Pd6GeSi2 (space group P-62m, no. 189) was studied in r2SCAN, where its E_hull equals 37 meV/atom, its atomization energy per atom equals 4.81 eV atom⁻¹, its total density of states (TDOS) at E_F equals 0.20 per eV per atom, its unenhanced Sommerfeld coefficient γ equals 4.14 mJ/(mol K²) and its mass density equals 9.78 g/cm^3.

Within r2SCAN, Y2Pd3GaGe4 (space group P-4m2, no. 115) is found to have an E_hull of 41 meV/atom, an atomization energy per atom of 4.62 eV atom⁻¹, a total density of states (TDOS) at E_F of 0.23 per eV per atom, an unenhanced Sommerfeld coefficient γ of 5.5 mJ/(mol K²) and a mass density of 7.79 g/cm^3.

Within r2SCAN, BiSc4N3 (space group P63/mmc) is found to have an E_hull of 129 meV/atom, an atomization energy per atom of 5.81 eV atom⁻¹, a total density of states (TDOS) at E_F of 0.32 per eV per atom, an unenhanced Sommerfeld coefficient γ of 6.08 mJ/(mol K²), a mass density of 6.21 g/cm^3 and a heat of formation with spin-orbit effects included of -1.709 eV atom⁻¹.

Ag2SF (space group Imma, no. 74) was studied in r2SCAN, where its E_hull equals 9 meV/atom, its atomization energy per atom equals 3.04 eV atom⁻¹, its total density of states (TDOS) at E_F equals 0.38 per eV per atom, its unenhanced Sommerfeld coefficient γ equals 3.60 mJ/(mol K²) and its mass density equals 6.81 g/cm^3.

ScVMn4 (space group R3m, no. 160) was studied in r2SCAN, where its E_hull equals 119 meV/atom, its atomization energy per atom equals 3.63 eV atom⁻¹, its total density of states (TDOS) at E_F equals 0.69 per eV per atom, its unenhanced Sommerfeld coefficient γ equals 9.72 mJ/(mol K²) and its mass density equals 5.65 g/cm^3.

Within r2SCAN, Ti2IrZn (space group Cmcm) is found to have an E_hull of 49 meV/atom, an atomization energy per atom of 5.08 eV atom⁻¹, a total density of states (TDOS) at E_F of 0.80 per eV per atom, an unenhanced Sommerfeld coefficient γ of 7.56 mJ/(mol K²), a mass density of 9.82 g/cm^3 and a heat of formation with spin-orbit effects included of -0.591 eV atom⁻¹.

MgIrGa3 (space group P2_1/m, no. 11) was studied in r2SCAN, where its E_hull equals 107 meV/atom, its atomization energy per atom equals 3.80 eV atom⁻¹, its total density of states (TDOS) at E_F equals 0.26 per eV per atom, its unenhanced Sommerfeld coefficient γ equals 3.10 mJ/(mol K²), its mass density equals 8.38 g/cm^3 and its heat of formation with spin-orbit effects included equals -0.325 eV atom⁻¹.

Zr2CoGe2 (space group C2/m, no. 12) was studied in r2SCAN, where its E_hull equals 3 meV/atom, its atomization energy per atom equals 5.53 eV atom⁻¹, its total density of states (TDOS) at E_F equals 0.36 per eV per atom, its unenhanced Sommerfeld coefficient γ equals 4.25 mJ/(mol K²) and its mass density equals 7.60 g/cm^3.